Within HSE, Ca4GeTe4Se in No. 79 is found to have a conventional cell volume of 615.3 Å³, a number of atoms in the cell of 20 and a volume per atom of 30.77 Å³.

GaAuGeSe4 in No. 82 was studied in MACE-MPA-0 (machine-learned potential), where its volume of the conventional unit cell (Z = 2) equals 362.5 Å³.

Ta2SiGe in No. 47 was studied in MACE-MPA-0 (machine-learned potential), where its conventional cell volume (4 atoms) equals 65.35 Å³ and its volume per atom equals 16.34 Å³.

Within GGA-PBEsol, MgLa2HfO6 in R3 is found to have a cell volume (hexagonal axes) of 388.3 Å³, a number of formula units Z of 3 and a volume per atom of 12.94 Å³.

Within r²SCAN, RbNa2BN2 in I4/mmm is found to have a cell volume of 188.3 Å³ and a number of atoms in the cell of 12.

Within GGA-PBEsol, RbNaHgF6 in P312 is found to have a volume of the unit cell (9 atoms) of 174.9 Å³.

AlHf2C MAX phase in No. 194 was studied in optB88-vdW, where its unit-cell volume equals 132.4 Å³ and its number of atoms in the cell equals 8.

Cs2PtAs2 in Cmcm was studied in r²SCAN, where its unit cell volume equals 689.4 Å³, its number of formula units Z equals 4 and its volume per atom equals 34.47 Å³.

Ta2Mo2S7Se in P3m1 was studied in rVV10, where its unit-cell volume equals 233.5 Å³ and its number of formula units Z equals 1.

TaCr2 in Fd-3m was studied in GGA-PBEsol, where its cell volume equals 322.4 Å³ and its number of formula units Z equals 8.

GaAl3NAs3 in No. 8 was studied in GFN1-xTB (tight binding), where its cell volume equals 304.8 Å³ and its number of formula units Z equals 2.

Within WC, niobium iron antimonide half-Heusler is found to have a volume of the conventional unit cell of 205.0 Å³, a number of formula units Z of 4 and a volume per atom of 17.09 Å³.

AlTiC2 in No. 123 was studied in r²SCAN, where its unit-cell volume (Z = 1) equals 40.02 Å³ and its volume per atom equals 10.00 Å³.

Within PET-OMat-S+D3(BJ) (machine-learned potential), Cs2Sb2TeSe3 in P1 is found to have a conventional cell volume (8 atoms) of 327.5 Å³.

Hf4TiTaSi4 in No. 83 was studied in GGA-PBEsol, where its unit-cell volume equals 167.9 Å³ and its number of atoms in the cell equals 10.

GaAgPtPd in No. 139 was studied in r²SCAN, where its conventional cell volume (16 atoms) equals 244.8 Å³.

TiMoS2Se2 in P-6m2 was studied in vdW-DF3-opt2, where its cell volume V (Z = 1) equals 117.3 Å³.

Within B3LYP, α-trimanganese tetraoxide is found to have a cell volume V of 323.1 Å³, a number of formula units Z of 4 and a volume per atom of 11.54 Å³.

Within r²SCAN, Ti2Fe2GeSi in Pmc21 is found to have a volume of the unit cell of 166.1 Å³ and a number of atoms in the cell of 12.

Cu3Sc2 in No. 139 was studied in HISS, where its unit-cell volume (Z = 2) equals 161.6 Å³.

Within HSE, Ta2Li2SeTe3 in No. 156 is found to have a unit cell volume of 168.7 Å³, a number of formula units Z of 1 and a volume per atom of 21.08 Å³.

Within GGA-PBEsol, Pb2SeS in No. 123 is found to have a unit cell volume of 108.6 Å³ and a number of atoms in the cell of 4.

K3CsCl4 in No. 221 was studied in GGA-PBE, where its conventional cell volume equals 286.8 Å³ and its number of atoms in the cell equals 8.

SnNd2I2 in No. 166 was studied in r²SCAN, where its unit cell volume (hexagonal axes) equals 591.9 Å³ and its number of formula units Z equals 3.